Calculated properties

- GaTi2C MAX phase: DFT-r2SCAN E_hull 0.0 meV per atom, cohesive energy Ec 5.81 eV atom⁻¹, density of states at the Fermi energy 0.31 per eV per atom, bare Sommerfeld coefficient 2.96 mJ/(mol K²), ρ_calc 5.41 g/cc
- Mn3Tl2S6 (space group #12): DFT-r2SCAN E_hull 4 meV per atom, cohesive energy Ec 3.62 eV atom⁻¹, density of states at the Fermi energy 0.38 per eV per atom, bare Sommerfeld coefficient 9.9 mJ/(mol K²), ρ_calc 5.30 g/cc, formation enthalpy with spin-orbit coupling -0.722 eV atom⁻¹